At the HSE06 with spin–orbit coupling level, p-type carriers in Ga1 In1 S3 Te1 Zn1 (P1) shows a highest power factor over relaxation time (300 K) of 16 ×10¹⁰ W/(m K² s), a highest power factor over relaxation time (600 K) of 33 ×10¹⁰ W/(m K² s) and a highest power factor over relaxation time (900 K) of 42 ×10¹⁰ W/(m K² s).

According to r²SCAN, ordered Sr0.25Ca0.75SnO3 (Pm) has a largest shear thickness coupling k2 of 0.2 %, a largest clamped film e31f of 0.16 C/m² and a largest harvesting figure of 0.17 GPa.

At the HSE level, Ba2SrAs2 (P-3m1) (+1.5% biaxial strain in the (0001) plane) shows a strain normal to the (0001) plane of -1.498 %.

At the the Bethe-Salpeter equation (on r2SCAN's bands) level, B1 F4 K1 Xe2 (I-4) shows a binding energy of the lowest singlet exciton by the Bethe-Salpeter equation of 1.820 eV, a height of the lowest singlet exciton above the lowest triplet of 228.7 meV, a best-polarised oscillator strength of the first bright exciton of 6.9 per nm³, a total oscillator strength of the first bright exciton of 4.60 per nm³, a separation of the lowest singlet from the first that isn't dark of 0.000 meV and a height of the first bright exciton above the lowest singlet of 0.000 meV.